First-principles data

At the LDA level, PdTiGe in P-62m, hexagonal (biaxially strained by +2.4% in the (0001) plane) shows a mean density of states in a window of roughly ±0.2 eV centred on EF of 0.441 states/eV per atom, an E(ε) − E(0) of 7.997 meV/atom and an average in-plane stress (tensile positive) of 3.525 GPa.

At the r2SCAN level, AuAg₂MgY₄ in R-3m, rhombohedral shows an Y 4d partial density of states at the Fermi level per eV per Y atom of 0.97, an Ag 4d partial density of states at the Fermi level per eV per Ag atom of 0.062 and an Au 5d partial density of states at the Fermi level per eV per Au atom of 0.071.

According to r2SCAN, Al₂InTi₃ in P4/mmm, tetragonal has a Ti 3d partial density of states at the Fermi level per eV per Ti atom of 1.18, an In 5s partial density of states at the Fermi level per eV per In atom of 0.015, an In 5p partial density of states at the Fermi level per eV per In atom of 0.17 and an Al 3p partial density of states at the Fermi level per eV per Al atom of 0.14.

At the r2SCAN level, SnPtCuS₄ in Imma, orthorhombic shows a cell volume per atom of 19.2 A^3/atom.

At the r2SCAN+rVV10 level, a CdS(110) (F-43m)/CdGeAs₂(110) (I-42d) stack shows an interfacial work of separation of 1.16 J/m2, a closest atomic contact across the interface of 2.35 Å and a dipole at the interface of 0.17 eV.

At the r2SCAN level, FeRu/amorphous SiO₂ (remark: a learned potential made the glass) shows an effective workfunction Φ_eff of 4.406 eV, a work function of the separated electrode of 4.573 eV and a work of separation W_sep without relaxation of 0.819 J/m2.

At the r2SCAN + SOC level, BaCu2SnSe4 in Ama2 (remark: The undoped crystal's own electrons and holes change the coefficient by 10 μV/K or more up to 10¹⁹ per cm³ at 900 K, and the second set's often at heavier doping and lower temperature too. Those values, of which some even have their sign reversed, hang on the gap, and on giving electrons and holes the same relaxation time. r2SCAN usually makes a gap too narrow) shows a conductivity-to-relaxation-time ratio (undoped, a direction, 600 K) of 0.0033 ×10¹⁸ per Ω m s, a conductivity-to-relaxation-time ratio (undoped, a direction, 900 K) of 0.078 ×10¹⁸ per Ω m s, a relaxation-time-normalized electrical conductivity of the undoped crystal parallel to the b axis at 600 K of 0.0016 ×10¹⁸ per Ω m s, a relaxation-time-normalized electrical conductivity of the undoped crystal parallel to the b axis at 900 K of 0.031 ×10¹⁸ per Ω m s, an undoped electrical conductivity over relaxation time along the c axis at 600 K of 0.0043 ×10¹⁸ per Ω m s and an undoped electrical conductivity over relaxation time along the c axis at 900 K of 0.095 ×10¹⁸ per Ω m s.

According to r2SCAN+rVV10, RuLiCl₂F₄ in P-42₁m, tetragonal has an E_hull of 1 meV/atom, a cohesive energy per atom of 3.76 eV atom⁻¹ and a density of 3.58 g/cm³.